First-principles data

BEEF-vdW run on rhombohedral ZnPS₃ (space group R3̄) finished: conventional cell volume (hexagonal axes) = 648.4 Å³, number of atoms in the cell = 30
GGA-PBE run on CsW2N6 (space group Fd-3m) finished: conventional cell volume (72 atoms) = 1241 Å³
r2SCAN+rVV10 run on orthorhombic Ag₂BaSiTe₄ (space group I222) finished: conventional cell volume = 503.4 Å³, number of atoms in the cell = 16
GGA-PBEsol run on trigonal TcAg₂F₆ (space group P3̄m1) finished: conventional cell volume = 113.8 Å³, number of formula units Z = 1, volume per atom = 12.65 Å³
PET-OMat-S (machine-learned potential) run on orthorhombic VTiGe₄ (space group F222) finished: conventional cell volume (Z = 4) = 372.5 Å³
r²SCAN run on monoclinic HfK₂Ge₂O₇ (space group C2/c) finished: conventional cell volume (Z = 4) = 688.3 Å³
r2SCAN+rVV10 run on rhombohedral Ge₂Sb₂Te₃ (space group R3̄m) finished: conventional cell volume (hexagonal axes) = 592.4 Å³, number of formula units Z = 3, volume per atom = 28.21 Å³
GGA-PBEsol run on cubic Cu₄PdZr (space group F4̄3m) finished: conventional cell volume (Z = 4) = 317.7 Å³
r2SCAN+rVV10 run on monoclinic YCCl (space group C2/m) finished: conventional cell volume = 236.2 Å³, number of formula units Z = 4
r²SCAN run on monoclinic Ir₂Mg₃Ca₄ (space group C2/m) finished: conventional cell volume = 472.7 Å³, number of atoms in the cell = 18
SCAN run on tetragonal AgLaMg₄ (space group P4/mmm) finished: conventional cell volume (6 atoms) = 138.9 Å³
DFT-LDA run on cubic Cu₅Sc (space group F4̄3m) finished: conventional cell volume (24 atoms) = 301.4 Å³
r²SCAN run on monoclinic BiAl₂SbTe₄ (space group P2/m) finished: conventional cell volume = 227.3 Å³, number of atoms in the cell = 8
r²SCAN run on Rb2MnF5 (space group P4/mmm) finished: conventional cell volume = 152.0 Å³, number of atoms in the cell = 8, volume per atom = 19.00 Å³
r2SCAN+rVV10 run on tetragonal Pb₅MoNb₂Te₂ (space group P4/mmm) finished: conventional cell volume = 262.6 Å³, number of formula units Z = 1
GGA-PBEsol run on orthorhombic Y₄Te₃Se₅ (space group Fmm2) finished: conventional cell volume = 1170 Å³, number of atoms in the cell = 48, volume per atom = 24.37 Å³
SevenNet-0 (machine-learned potential) run on NaZnAsO4 (space group I-4) finished: conventional cell volume = 219.0 Å³, number of atoms in the cell = 14, volume per atom = 15.64 Å³
MACE-MPA-0 (machine-learned potential) run on Sc2TiLaO6 (space group R3) finished: conventional cell volume (hexagonal axes) = 379.6 Å³, number of atoms in the cell = 30
rev-vdW-DF2 run on monoclinic ClF·HF (space group P2₁) finished: conventional cell volume (Z = 2) = 129.0 Å³
PET-MAD-S 1.6 (machine-learned potential) run on monoclinic TiZrHf₂O₈ (space group P2) finished: conventional cell volume = 161.4 Å³, number of atoms in the cell = 12
r²SCAN run on monoclinic IrRhSc₄ (space group C2/c) finished: conventional cell volume (24 atoms) = 492.5 Å³
r²SCAN run on Li3MnPu2Se6 (space group C2/m) finished: conventional cell volume (24 atoms) = 544.3 Å³
DFT-LDA run on TlSe-type TlInS2 (space group I4/mcm) finished: conventional cell volume = 383.2 Å³, number of formula units Z = 4, volume per atom = 23.95 Å³
r2SCAN+rVV10 run on CsEu2Br4Cl (space group I4/mcm) finished: conventional cell volume = 1024 Å³, number of formula units Z = 4, volume per atom = 32.00 Å³